Calculated properties

Within r²SCAN+U, orthorhombic UNb<sub>2</sub>O<sub>7</sub> [Cmcm] is found to have a hull distance of 0.0 meV per atom, a total density of states (TDOS) at E<sub>F</sub> of 0.02 per eV per atom, a γ<sub>bare</sub> of 0.5 mJ/(mol K²), a ρ of 6.82 g/cc and a density of states at the Fermi level with spin-orbit coupling of 0.04 per eV per atom. Within PBEsol+DMFT at 600 K with a fixed double counting, shandite-type Ni3Sn2S2 [R-3m] is found to have a percentage of magnetic-ion-derived states at the poorer edge of the DMFT gap E<sub>g</sub>, reported as 0 if E<sub>g</sub> is zero or set by a wide band of 0.00 % and an electronic heat capacity coefficient by DMFT of 8.26 mJ/(mol K²). Within r²SCAN, RhPd12Cu3 [P4/mmm] is found to have a hull distance of 21 meV per atom, an atomisation energy per atom of 4.17 eV/atom, a total density of states (TDOS) at E<sub>F</sub> of 1.04 per eV per atom, a γ<sub>bare</sub> of 39.2 mJ/(mol K²) and a ρ of 11.4 g/cc. Within PBEsol+DMFT, cubic TiV<sub>4</sub>W [F-43m] is found to have a Sommerfeld coefficient γ of 35.706 mJ/(mol K²).